[DFT-r2SCAN] ZnRuPt3 in P2/c, #13, 2 + 2 superlattice: mean distance from Zn to its 12 nearest neighbours = 2.732 Å, mean distance from Ru to its 12 nearest neighbours = 2.710 Å